GGA-PBEsol predicts that Co4AlGe3 [R3] has a shear modulus of 88 GPa and a Young's modulus of 228 GPa.

r²SCAN predicts that RuNb₂B₂ [P4/mnc, #128] has a permittivity at 633 nm (ε1) of 6.7 and a permittivity at 633 nm (ε2) of 22.

r2SCAN+U predicts that ZnNi2F6 [P42/mnm] (at 600 K) has a frequency below which heat is carried (50%) of 84 cm-1 and a frequency below which heat is carried (90%) of 204 cm-1.

r2SCAN+U gives the (010) surface of ZrTi2O6 [P1] a surface energy of 1.14 J/m2.